Computed values

NbVPt2 (P4/mmm)
functional: r2SCAN meta-GGA
computed band gap with spin-orbit coupling: 0.00 eV

cubic Ba<sub>7</sub>CaO<sub>8</sub> (Fm-3m, #225)
functional: HSE06 hybrid DFT
computed band gap with spin-orbit coupling: 3.21 eV

hexagonal La<sub>2</sub>PdPtP<sub>2</sub> (P-6m2, #187)
functional: HSE06 hybrid DFT
computed band gap with spin-orbit coupling: 0.00 eV

tetragonal Ca<sub>2</sub>AuBi (P4/mmm, #123)
functional: HSE06 hybrid DFT
computed band gap with spin-orbit coupling: 0.00 eV

triclinic Na<sub>3</sub>La<sub>8</sub>CuNb<sub>4</sub>O<sub>24</sub> (P-1, #2)
functional: HSE06 hybrid DFT
computed band gap with spin-orbit coupling: 2.76 eV

monoclinic Co<sub>5</sub>IrTe<sub>12</sub> (C2/m, #12)
functional: r2SCAN+rVV10
computed band gap with spin-orbit coupling: 0.00 eV

monoclinic NiCo<sub>2</sub>Te<sub>4</sub> (C2/m, #12)
functional: r2SCAN meta-GGA
computed band gap with spin-orbit coupling: 0.00 eV

orthorhombic Ru<sub>2</sub>AuAl<sub>3</sub> (Cmmm, #65)
functional: r2SCAN meta-GGA
computed band gap with spin-orbit coupling: 0.00 eV

hexagonal Tb<sub>6</sub>FeSb<sub>2</sub> (P-62m, #189)
functional: r2SCAN+rVV10
remark: 4f levels left out
computed band gap with spin-orbit coupling: 0.00 eV

Rb4SrGd2ThO8 (C2/m)
functional: HSE06 hybrid DFT
computed band gap with spin-orbit coupling: 4.73 eV

Li3Pt2As (I41/amd)
functional: HSE06 hybrid DFT
computed band gap with spin-orbit coupling: 0.00 eV

tetragonal Ce<sub>2</sub>Ni<sub>3</sub>AuSn<sub>4</sub> (P-4m2, #115)
functional: r2SCAN meta-GGA
computed band gap with spin-orbit coupling: 0.00 eV